DFT results

When holes in Ca1 N2 Sn1 (R3̄m) is calculated with r²SCAN with spin–orbit coupling, the Seebeck coefficient at 300 K and a carrier concentration of 1e+18 cm⁻³ is 680 μV K⁻¹, the Seebeck coefficient at 300 K and a carrier concentration of 1e+19 cm⁻³ is 483 μV K⁻¹, the Seebeck coefficient at 300 K and a carrier concentration of 1e+20 cm⁻³ is 292 μV K⁻¹ and the Seebeck coefficient at 300 K and a carrier concentration of 1e+21 cm⁻³ is 128 μV K⁻¹. We ran HSE06 with spin–orbit coupling on electrons in GaPO3S (P1) and found that its Seebeck coefficient at 300 K and a carrier concentration of 1e+18 cm⁻³ is -402 μV K⁻¹, its Seebeck coefficient at 300 K and a carrier concentration of 1e+19 cm⁻³ is -212 μV K⁻¹ and its Seebeck coefficient at 300 K and a carrier concentration of 1e+20 cm⁻³ is -68 μV K⁻¹. When holes in Cu2 S1 Se1 Te1 Zr1 (C2/m) is calculated with r²SCAN with spin–orbit coupling (remark: The undoped crystal's own electrons and holes change the coefficient by 10 μV/K or more up to 10¹⁹ per cm³ at 600 K and up to 10¹⁹ at 900 K, and the second set's often at heavier doping and lower temperature too. Those values hang on the gap, and on giving electrons and holes the same relaxation time. r2SCAN usually makes a gap too narrow. HSE06 gives these bands a gap of 0.70 eV), the Seebeck coefficient at 300 K and a carrier concentration of 1e+18 cm⁻³ is 422 μV K⁻¹, the Seebeck coefficient at 300 K and a carrier concentration of 1e+19 cm⁻³ is 233 μV K⁻¹ and the Seebeck coefficient at 300 K and a carrier concentration of 1e+20 cm⁻³ is 69 μV K⁻¹. When n-type carriers in Bi1 Sb3 Te6 (R3̄m) is calculated with HSE06 with spin–orbit coupling, the Seebeck coefficient at 300 K and a carrier concentration of 1e+18 cm⁻³ is -232 μV K⁻¹, the Seebeck coefficient at 300 K and a carrier concentration of 1e+19 cm⁻³ is -166 μV K⁻¹ and the Seebeck coefficient at 300 K and a carrier concentration of 1e+20 cm⁻³ is -50 μV K⁻¹. We ran r²SCAN with spin–orbit coupling on n-type carriers in O3 Sr1 Zr1 (Imma) and found that its Seebeck coefficient at 300 K and a carrier concentration of 1e+18 cm⁻³ is -474 μV K⁻¹, its Seebeck coefficient at 300 K and a carrier concentration of 1e+19 cm⁻³ is -280 μV K⁻¹, its Seebeck coefficient at 300 K and a carrier concentration of 1e+20 cm⁻³ is -113 μV K⁻¹ and its Seebeck coefficient at 300 K and a carrier concentration of 1e+21 cm⁻³ is -52 μV K⁻¹. We ran r²SCAN with spin–orbit coupling on n-type carriers in Li1 Nb3 O8 (P2₁/c) (remark: The electrons are so heavy that they may hop rather than move in bands, which the calculation assumes) and found that its Seebeck coefficient at 300 K and a carrier concentration of 1e+18 cm⁻³ is -690 μV K⁻¹, its Seebeck coefficient at 300 K and a carrier concentration of 1e+19 cm⁻³ is -492 μV K⁻¹, its Seebeck coefficient at 300 K and a carrier concentration of 1e+20 cm⁻³ is -296 μV K⁻¹ and its Seebeck coefficient at 300 K and a carrier concentration of 1e+21 cm⁻³ is -113 μV K⁻¹. When n-type carriers in Ge3 Pt2 (Pnma) is calculated with r²SCAN with spin–orbit coupling (remark: The undoped crystal's own electrons and holes change the coefficient by 10 μV/K or more up to 10²¹ per cm³ at 300 K, up to 10²¹ at 600 K and up to 10²¹ at 900 K, and the second set's often at heavier doping and lower temperature too. Those values hang on the overlap, and on giving electrons and holes the same relaxation time), the Seebeck coefficient at 300 K and a carrier concentration of 1e+18 cm⁻³ is -3 μV K⁻¹, the Seebeck coefficient at 300 K and a carrier concentration of 1e+19 cm⁻³ is -3 μV K⁻¹, the Seebeck coefficient at 300 K and a carrier concentration of 1e+20 cm⁻³ is -3 μV K⁻¹ and the Seebeck coefficient at 300 K and a carrier concentration of 1e+21 cm⁻³ is -3 μV K⁻¹. When holes in Ba1 Nb1 O3 (P6₃/mmc) is calculated with r²SCAN with spin–orbit coupling (remark: The undoped crystal's own electrons and holes change the coefficient by 10 μV/K or more up to 10¹⁹ per cm³ at 300 K, up to 10²⁰ at 600 K and up to 10²⁰ at 900 K, and the second set's often at heavier doping and lower temperature too. Those values hang on the gap, and on giving electrons and holes the same relaxation time. r2SCAN usually makes a gap too narrow. HSE06 gives these bands a gap of 0.84 eV), the Seebeck coefficient at 300 K and a carrier concentration of 1e+18 cm⁻³ is 93 μV K⁻¹, the Seebeck coefficient at 300 K and a carrier concentration of 1e+19 cm⁻³ is 189 μV K⁻¹, the Seebeck coefficient at 300 K and a carrier concentration of 1e+20 cm⁻³ is 164 μV K⁻¹ and the Seebeck coefficient at 300 K and a carrier concentration of 1e+21 cm⁻³ is 49 μV K⁻¹. When holes in RbK2PdF5 (P4/mbm) is calculated with r²SCAN with spin–orbit coupling (remark: The holes are so heavy that they may hop rather than move in bands, which the calculation assumes), the Seebeck coefficient at 300 K and a carrier concentration of 1e+18 cm⁻³ is 815 μV K⁻¹, the Seebeck coefficient at 300 K and a carrier concentration of 1e+19 cm⁻³ is 616 μV K⁻¹, the Seebeck coefficient at 300 K and a carrier concentration of 1e+20 cm⁻³ is 418 μV K⁻¹ and the Seebeck coefficient at 300 K and a carrier concentration of 1e+21 cm⁻³ is 214 μV K⁻¹. When holes in O6 Sr1 Ta2 (P3̄1m) is calculated with HSE06 with spin–orbit coupling, the Seebeck coefficient at 300 K and a carrier concentration of 1e+18 cm⁻³ is 742 μV K⁻¹, the Seebeck coefficient at 300 K and a carrier concentration of 1e+19 cm⁻³ is 544 μV K⁻¹, the Seebeck coefficient at 300 K and a carrier concentration of 1e+20 cm⁻³ is 347 μV K⁻¹ and the Seebeck coefficient at 300 K and a carrier concentration of 1e+21 cm⁻³ is 155 μV K⁻¹. We ran r²SCAN with spin–orbit coupling on holes in Bi1 Mg1 P1 Sr2 (Cmc2₁) (remark: The undoped crystal's own electrons and holes change the coefficient by 10 μV/K or more up to 10¹⁸ per cm³ at 900 K, and the second set's often at heavier doping and lower temperature too. Those values hang on the gap, and on giving electrons and holes the same relaxation time. r2SCAN usually makes a gap too narrow. HSE06 gives these bands a gap of 0.95 eV) and found that its Seebeck coefficient at 300 K and a carrier concentration of 1e+18 cm⁻³ is 338 μV K⁻¹, its Seebeck coefficient at 300 K and a carrier concentration of 1e+19 cm⁻³ is 162 μV K⁻¹, its Seebeck coefficient at 300 K and a carrier concentration of 1e+20 cm⁻³ is 64 μV K⁻¹ and its Seebeck coefficient at 300 K and a carrier concentration of 1e+21 cm⁻³ is 26 μV K⁻¹. We ran r²SCAN with spin–orbit coupling on holes in ordered In₀.₅Ga₀.₂₅Al₀.₂₅Te (C2) (remark: The undoped crystal's own electrons and holes change the coefficient by 10 μV/K or more up to 10¹⁹ per cm³ at 600 K and up to 10²⁰ at 900 K, and the second set's often at heavier doping and lower temperature too. Those values, of which some even have their sign reversed, hang on the gap, and on giving electrons and holes the same relaxation time. r2SCAN usually makes a gap too narrow. HSE06 gives these bands a gap of 0.70 eV) and found that its Seebeck coefficient at 300 K and a carrier concentration of 1e+18 cm⁻³ is 555 μV K⁻¹, its Seebeck coefficient at 300 K and a carrier concentration of 1e+19 cm⁻³ is 359 μV K⁻¹, its Seebeck coefficient at 300 K and a carrier concentration of 1e+20 cm⁻³ is 177 μV K⁻¹ and its Seebeck coefficient at 300 K and a carrier concentration of 1e+21 cm⁻³ is 47 μV K⁻¹. We ran HSE06 with spin–orbit coupling on holes in Ba2 F10 Mg3 (C2/m) (remark: The holes are so heavy that they may hop rather than move in bands, which the calculation assumes) and found that its Seebeck coefficient at 300 K and a carrier concentration of 1e+18 cm⁻³ is 733 μV K⁻¹, its Seebeck coefficient at 300 K and a carrier concentration of 1e+19 cm⁻³ is 534 μV K⁻¹, its Seebeck coefficient at 300 K and a carrier concentration of 1e+20 cm⁻³ is 336 μV K⁻¹ and its Seebeck coefficient at 300 K and a carrier concentration of 1e+21 cm⁻³ is 143 μV K⁻¹. We ran HSE06 with spin–orbit coupling on n-type carriers in As2 O5 (P2₁2₁2₁) and found that its Seebeck coefficient at 300 K and a carrier concentration of 1e+18 cm⁻³ is -375 μV K⁻¹, its Seebeck coefficient at 300 K and a carrier concentration of 1e+19 cm⁻³ is -188 μV K⁻¹ and its Seebeck coefficient at 300 K and a carrier concentration of 1e+20 cm⁻³ is -56 μV K⁻¹. We ran HSE06 with spin–orbit coupling on electrons in USb2O6 (C2/m) (remark: The electrons are so heavy that they may hop rather than move in bands, which the calculation assumes) and found that its Seebeck coefficient at 300 K and a carrier concentration of 1e+18 cm⁻³ is -833 μV K⁻¹, its Seebeck coefficient at 300 K and a carrier concentration of 1e+19 cm⁻³ is -635 μV K⁻¹, its Seebeck coefficient at 300 K and a carrier concentration of 1e+20 cm⁻³ is -436 μV K⁻¹ and its Seebeck coefficient at 300 K and a carrier concentration of 1e+21 cm⁻³ is -233 μV K⁻¹. We ran r²SCAN with spin–orbit coupling on n-type carriers in La1 O6 Pd1 Sb1 (P3̄1c) and found that its Seebeck coefficient at 300 K and a carrier concentration of 1e+18 cm⁻³ is -729 μV K⁻¹, its Seebeck coefficient at 300 K and a carrier concentration of 1e+19 cm⁻³ is -531 μV K⁻¹, its Seebeck coefficient at 300 K and a carrier concentration of 1e+20 cm⁻³ is -333 μV K⁻¹ and its Seebeck coefficient at 300 K and a carrier concentration of 1e+21 cm⁻³ is -137 μV K⁻¹. We ran HSE06 with spin–orbit coupling on holes in Zn2Ti3O8 (C2/m) and found that its Seebeck coefficient at 300 K and a carrier concentration of 1e+18 cm⁻³ is 673 μV K⁻¹, its Seebeck coefficient at 300 K and a carrier concentration of 1e+19 cm⁻³ is 475 μV K⁻¹, its Seebeck coefficient at 300 K and a carrier concentration of 1e+20 cm⁻³ is 284 μV K⁻¹ and its Seebeck coefficient at 300 K and a carrier concentration of 1e+21 cm⁻³ is 129 μV K⁻¹. We ran HSE06 with spin–orbit coupling on holes in cubic BaCl2 (Fm-3m) and found that its Seebeck coefficient at 300 K and a carrier concentration of 1e+18 cm⁻³ is 721 μV K⁻¹, its Seebeck coefficient at 300 K and a carrier concentration of 1e+19 cm⁻³ is 523 μV K⁻¹, its Seebeck coefficient at 300 K and a carrier concentration of 1e+20 cm⁻³ is 329 μV K⁻¹ and its Seebeck coefficient at 300 K and a carrier concentration of 1e+21 cm⁻³ is 167 μV K⁻¹. When holes in Mg1 O8 P2 Sn1 (C2/m) is calculated with r²SCAN with spin–orbit coupling, the Seebeck coefficient at 300 K and a carrier concentration of 1e+18 cm⁻³ is 684 μV K⁻¹, the Seebeck coefficient at 300 K and a carrier concentration of 1e+19 cm⁻³ is 486 μV K⁻¹, the Seebeck coefficient at 300 K and a carrier concentration of 1e+20 cm⁻³ is 292 μV K⁻¹ and the Seebeck coefficient at 300 K and a carrier concentration of 1e+21 cm⁻³ is 118 μV K⁻¹. When electrons in Cu2CdSiTe2Se2 (Fmm2) is calculated with HSE06 with spin–orbit coupling, the Seebeck coefficient at 300 K and a carrier concentration of 1e+18 cm⁻³ is -320 μV K⁻¹, the Seebeck coefficient at 300 K and a carrier concentration of 1e+19 cm⁻³ is -153 μV K⁻¹ and the Seebeck coefficient at 300 K and a carrier concentration of 1e+20 cm⁻³ is -48 μV K⁻¹. When n-type carriers in alpha-PbO is calculated with HSE06 with spin–orbit coupling, the Seebeck coefficient at 300 K and a carrier concentration of 1e+18 cm⁻³ is -419 μV K⁻¹, the Seebeck coefficient at 300 K and a carrier concentration of 1e+19 cm⁻³ is -227 μV K⁻¹ and the Seebeck coefficient at 300 K and a carrier concentration of 1e+20 cm⁻³ is -75 μV K⁻¹. When holes in In4AsP3 (P-43m) is calculated with HSE06 with spin–orbit coupling, the Seebeck coefficient at 300 K and a carrier concentration of 1e+18 cm⁻³ is 470 μV K⁻¹, the Seebeck coefficient at 300 K and a carrier concentration of 1e+19 cm⁻³ is 278 μV K⁻¹, the Seebeck coefficient at 300 K and a carrier concentration of 1e+20 cm⁻³ is 124 μV K⁻¹ and the Seebeck coefficient at 300 K and a carrier concentration of 1e+21 cm⁻³ is 43 μV K⁻¹. When holes in F1 Ir1 S1 (P3m1) is calculated with HSE06 with spin–orbit coupling, the Seebeck coefficient at 300 K and a carrier concentration of 1e+18 cm⁻³ is 539 μV K⁻¹, the Seebeck coefficient at 300 K and a carrier concentration of 1e+19 cm⁻³ is 341 μV K⁻¹, the Seebeck coefficient at 300 K and a carrier concentration of 1e+20 cm⁻³ is 151 μV K⁻¹ and the Seebeck coefficient at 300 K and a carrier concentration of 1e+21 cm⁻³ is 45 μV K⁻¹. When n-type carriers in Ag2 Hg1 Si1 Te4 (I4̄2m) is calculated with HSE06 with spin–orbit coupling, the Seebeck coefficient at 300 K and a carrier concentration of 1e+18 cm⁻³ is -178 μV K⁻¹, the Seebeck coefficient at 300 K and a carrier concentration of 1e+19 cm⁻³ is -89 μV K⁻¹ and the Seebeck coefficient at 300 K and a carrier concentration of 1e+20 cm⁻³ is -52 μV K⁻¹.